* MgPd7As2 in No. 139: DFT (r2SCAN) plasma energy 4.2 eV, root mean square Fermi speed 0.60 ×10⁶ m/s, coupling weighted logarithmic mean phonon energy 12 meV, coupling weighted root mean square phonon energy 15 meV, lambda times mean square phonon energy 52 meV², phonon energy below which half of lambda lies 12 meV
* TiNb5Ir2 in P-4m2: PBEsol + SOC plasma energy (a) 4.0 eV, plasma energy (c) 4.1 eV
* Y2HfN3 in No. 71: PBEsol + SOC plasma energy (a) 5.2 eV, plasma energy (b) 5.5 eV, plasma energy (c) 5.2 eV
* MgPdAu2 in No. 123: DFT (r2SCAN) plasma energy 5.7 eV, root mean square Fermi speed 1.05 ×10⁶ m/s, states of both spins at Fermi level 0.18 per eV per atom, electron phonon coupling lambda 0.13, transport electron phonon coupling 0.14, phonon energy below which half of the transport coupling lies 10 meV
* Sc4HfN4 in R-3m: PBEsol + SOC plasma energy 3.8 eV, root mean square Fermi speed 0.44 ×10⁶ m/s, states of both spins at Fermi level 0.35 per eV per atom, electron phonon coupling lambda 0.34, transport electron phonon coupling 0.37, phonon energy below which half of the transport coupling lies 40 meV
* Ag3SnTe4 in No. 121: PBEsol + SOC plasma energy 2.5 eV, root mean square Fermi speed 0.38 ×10⁶ m/s, coupling weighted logarithmic mean phonon energy 5.7 meV, coupling weighted root mean square phonon energy 9.9 meV, lambda times mean square phonon energy 35 meV², phonon energy below which half of lambda lies 4.5 meV
* Pd8In2Se in No. 123: DFT (r2SCAN) plasma energy (a) 3.0 eV, plasma energy (c) 2.8 eV
* BaRuIrGe2 in No. 119: PBEsol + SOC plasma energy 3.5 eV, root mean square Fermi speed 0.50 ×10⁶ m/s, coupling weighted logarithmic mean phonon energy 13 meV, coupling weighted root mean square phonon energy 18 meV, lambda times mean square phonon energy 76 meV², phonon energy below which half of lambda lies 12 meV
* La3Pt2CuIn3 in P-62m: DFT (r2SCAN) plasma energy (a) 2.5 eV, plasma energy (c) 4.9 eV
* Ca2PtGe3 in No. 191: PBEsol + SOC plasma energy 2.9 eV, root mean square Fermi speed 0.55 ×10⁶ m/s, coupling weighted logarithmic mean phonon energy 12 meV, coupling weighted root mean square phonon energy 16 meV, lambda times mean square phonon energy 73 meV², phonon energy below which half of lambda lies 10 meV
* full-Heusler Ru2MnSn: DFT (PBEsol) plasma energy (carriers by spin, each) 2.4 eV, states at Fermi level (carriers by spin, each) 0.37 per eV per atom, electron phonon coupling lambda (carriers by spin, each) 0.44, transport electron phonon coupling (carriers by spin, each) 0.43
* beta-divanadium nitride: DFT (r2SCAN) plasma energy 3.5 eV, root mean square Fermi speed 0.30 ×10⁶ m/s, coupling weighted logarithmic mean phonon energy 27 meV, coupling weighted root mean square phonon energy 33 meV, lambda times mean square phonon energy 500 meV², phonon energy below which half of lambda lies 26 meV
* La3Sn7 in No. 65: PBEsol + SOC plasma energy (a) 4.2 eV, plasma energy (b) 3.0 eV, plasma energy (c) 3.4 eV
* breithauptite (nickel antimonide): DFT (r2SCAN) plasma energy 6.4 eV, root mean square Fermi speed 0.82 ×10⁶ m/s, coupling weighted logarithmic mean phonon energy 14 meV, coupling weighted root mean square phonon energy 17 meV, lambda times mean square phonon energy 79 meV², phonon energy below which half of lambda lies 15 meV
* YMgAlGe2 in No. 156: DFT (r2SCAN) plasma energy (a) 1.8 eV, plasma energy (c) 1.4 eV
* SrPd2As2 in No. 139: DFT (r2SCAN) plasma energy 4.8 eV, root mean square Fermi speed 0.70 ×10⁶ m/s, coupling weighted logarithmic mean phonon energy 7.7 meV, coupling weighted root mean square phonon energy 11 meV, lambda times mean square phonon energy 83 meV², phonon energy below which half of lambda lies 6.6 meV
* Mg3PtAu2 in No. 123: PBEsol + SOC plasma energy (a) 7.4 eV, plasma energy (c) 6.6 eV
* La2NiPtP2 in No. 187: DFT (r2SCAN) plasma energy 2.8 eV, root mean square Fermi speed 0.45 ×10⁶ m/s, states of both spins at Fermi level 0.30 per eV per atom, electron phonon coupling lambda 0.29, transport electron phonon coupling 0.29, phonon energy below which half of the transport coupling lies 14 meV
* NaAu2 in No. 227: PBEsol + SOC plasma energy 5.4 eV, root mean square Fermi speed 0.93 ×10⁶ m/s, states of both spins at Fermi level 0.25 per eV per atom, electron phonon coupling lambda 0.23, transport electron phonon coupling 0.23, phonon energy below which half of the transport coupling lies 7.8 meV
* NiGaSn in No. 216: PBEsol + SOC plasma energy 7.1 eV, root mean square Fermi speed 1.00 ×10⁶ m/s, states of both spins at Fermi level 0.33 per eV per atom, electron phonon coupling lambda 0.34, transport electron phonon coupling 0.33, phonon energy below which half of the transport coupling lies 16 meV
* Y3Mg3CuZn2 in No. 189: DFT (r2SCAN) plasma energy 3.7 eV, root mean square Fermi speed 0.38 ×10⁶ m/s, states of both spins at Fermi level 0.78 per eV per atom, electron phonon coupling lambda 0.46, transport electron phonon coupling 0.51, phonon energy below which half of the transport coupling lies 13 meV
* 211 MAX phase Ta2AlC: PBEsol + SOC plasma energy 4.8 eV, root mean square Fermi speed 0.57 ×10⁶ m/s, states of both spins at Fermi level 0.38 per eV per atom, electron phonon coupling lambda 0.33, transport electron phonon coupling 0.34, phonon energy below which half of the transport coupling lies 19 meV
* β-nickel monoaluminide: DFT (r2SCAN) plasma energy 7.3 eV, root mean square Fermi speed 0.78 ×10⁶ m/s, states of both spins at Fermi level 0.39 per eV per atom, electron phonon coupling lambda 0.27, transport electron phonon coupling 0.32, phonon energy below which half of the transport coupling lies 19 meV
* scandium trialuminide in No. 166: DFT (r2SCAN) plasma energy (a) 4.3 eV, plasma energy (c) 3.8 eV
* L12 ScPt3 in No. 221: DFT (r2SCAN) plasma energy 5.0 eV, root mean square Fermi speed 0.45 ×10⁶ m/s, states of both spins at Fermi level 0.75 per eV per atom, electron phonon coupling lambda 0.33, transport electron phonon coupling 0.35, phonon energy below which half of the transport coupling lies 13 meV
* Ni3In2Sn in No. 191: DFT (r2SCAN) plasma energy 5.1 eV, root mean square Fermi speed 0.51 ×10⁶ m/s, coupling weighted logarithmic mean phonon energy 15 meV, coupling weighted root mean square phonon energy 18 meV, lambda times mean square phonon energy 70 meV², phonon energy below which half of lambda lies 17 meV
* TaSiAs in No. 129: PBEsol + SOC plasma energy 2.2 eV, root mean square Fermi speed 0.34 ×10⁶ m/s, coupling weighted logarithmic mean phonon energy 20 meV, coupling weighted root mean square phonon energy 26 meV, lambda times mean square phonon energy 150 meV², phonon energy below which half of lambda lies 23 meV
* TiIrPtZn in No. 119: PBEsol + SOC plasma energy 5.0 eV, root mean square Fermi speed 0.65 ×10⁶ m/s, states of both spins at Fermi level 0.33 per eV per atom, electron phonon coupling lambda 0.22, transport electron phonon coupling 0.23, phonon energy below which half of the transport coupling lies 16 meV
* rock-salt cadmium telluride: PBEsol + SOC plasma energy 4.2 eV, root mean square Fermi speed 0.54 ×10⁶ m/s, states of both spins at Fermi level 0.61 per eV per atom, electron phonon coupling lambda 1.01, transport electron phonon coupling 2.13, phonon energy below which half of the transport coupling lies 5.6 meV
* Pt5AgP in No. 123: PBEsol + SOC plasma energy (a) 4.6 eV, plasma energy (c) 4.1 eV
* HoZn in No. 221: DFT (r2SCAN) plasma energy 4.5 eV, root mean square Fermi speed 0.42 ×10⁶ m/s, coupling weighted logarithmic mean phonon energy 11 meV, coupling weighted root mean square phonon energy 13 meV, lambda times mean square phonon energy 110 meV², phonon energy below which half of lambda lies 14 meV
* Nb3AsTe3 in No. 176: PBEsol + SOC plasma energy (a) 1.3 eV, plasma energy (c) 2.3 eV